Computed values

DFT (PBEsol) run on MgZrPd2 (space group Fm-3m) finished: volume of the conventional unit cell = 271.5 Å³, number of formula units Z = 4
PET-OMat-S (machine-learned potential) run on AgAuSi4P4 (space group P2/c) finished: cell volume = 424.4 Å³, number of atoms in the cell = 20
DFT (PBEsol) run on Cu3ZrS4 (space group P-43m) finished: volume of the conventional unit cell = 163.4 Å³, number of formula units Z = 1
hybrid DFT (HSE06) run on TiMo2Si3 (space group Amm2) finished: volume of the conventional unit cell (12 atoms) = 168.7 Å³
DFT (r2SCAN) run on ZrAl2SrO6 (space group R32) finished: unit cell volume (hexagonal axes) = 306.5 Å³, number of formula units Z = 3
DFT (r2SCAN) run on NaSbB2O6 (space group R-3c) finished: unit cell volume (hexagonal axes, 60 atoms) = 652.2 Å³
DFT (r2SCAN) run on barium zinc pyrophosphate (space group P-1) finished: conventional cell volume (Z = 2) = 288.2 Å³
DFT (PBEsol) run on ordered Sn0.1Ge0.9 (space group Imm2) finished: conventional cell volume = 480.6 Å³, number of atoms in the cell = 20
DFT (r2SCAN) run on Sn3ZrS8 (space group R-3m) finished: unit cell volume (hexagonal axes) = 856.4 Å³, number of formula units Z = 3
MS2 run on InAgNa2P2 (space group P-4m2) finished: cell volume = 125.7 Å³, number of formula units Z = 1
r²SCAN+D3(BJ)-ATM run on Nb3TaZr2N2 (space group Imma) finished: cell volume V = 488.5 Å³, number of formula units Z = 4
DFT (r2SCAN) run on GaIn8Ag3 (space group C2) finished: unit-cell volume = 560.4 Å³, number of atoms in the cell = 24, volume per atom = 23.35 Å³
r²SCAN+D3(BJ)-ATM run on MoUC2 (space group Pnma) finished: cell volume V (16 atoms) = 198.6 Å³, volume per atom = 12.41 Å³
r²SCAN+D3(BJ) run on Ge4S2Se5Te (space group P3m1) finished: volume of the unit cell (12 atoms) = 271.5 Å³
BLYP run on Eu3Sb4S9 (space group Pnma) (remark: it relaxed far from the starting structure) finished: unit cell volume (Z = 4) = 1766 Å³
DFT (r2SCAN) run on Ca2TiSnO6 (space group R3) finished: unit cell volume (hexagonal axes, 30 atoms) = 385.3 Å³
rVV10 run on xenotime terbium phosphate finished: cell volume V = 298.3 Å³, number of atoms in the cell = 24, volume per atom = 12.43 Å³
DFT (PBE) run on rock-salt scandium phosphide finished: volume of the conventional unit cell = 149.7 Å³, number of formula units Z = 4
hybrid DFT (HSE06) run on IrCu2Ti (space group Fm-3m) finished: cell volume (16 atoms) = 212.3 Å³
DFT (r2SCAN) run on half-Heusler MgLiP finished: cell volume = 213.5 Å³, number of formula units Z = 4
DFT (PBE) run on barium hexafluorosilicate (space group F-43m) finished: volume of the conventional unit cell (32 atoms) = 528.6 Å³, volume per atom = 16.52 Å³
r²SCAN+U run on cobalt orthosilicate (space group Pnma) finished: volume of the conventional unit cell (Z = 4) = 296.2 Å³
DFT (r2SCAN) run on W3Ti2 (space group R-3m) finished: cell volume V (hexagonal axes, Z = 3) = 239.1 Å³, volume per atom = 15.94 Å³
DFT (PBE) run on SnCdTl2Te4 (space group I-42m) finished: cell volume = 552.1 Å³, number of formula units Z = 2
r²SCAN+rVV10 run on rubidium germanium bromide (space group Imma) finished: unit cell volume (20 atoms) = 644.4 Å³
DFT (PBEsol) run on In2Ru3Mn3C2 (space group P-4m2) finished: unit cell volume (10 atoms) = 125.7 Å³
DFT (r2SCAN) run on Pu2BaLiN4 (space group Cmcm) finished: cell volume V = 476.8 Å³, number of atoms in the cell = 32
DFT (PBEsol) run on Ga3La2Ca (space group P4/mmm) finished: volume of the conventional unit cell (6 atoms) = 149.1 Å³
MACE-MPA-0 (machine-learned potential) run on CuAg8 (space group I4/mmm) finished: unit cell volume (Z = 2) = 313.5 Å³
vdW-DF-cx run on AgPdSc (space group Cmcm) finished: cell volume V (Z = 4) = 206.0 Å³
MS-PBEl run on A15 Nb3Ge (space group Pm-3n) finished: conventional cell volume (Z = 2) = 135.3 Å³
DFT (r2SCAN) run on TaW (space group Cmmm) finished: conventional cell volume = 67.12 Å³, number of formula units Z = 2